{"formula": "Pb₂AlNbO₆", "sg": "P4/mmm", "xc": "GGA-PBEsol", "unit cell volume (Z = 1) [Å³]": 121.3}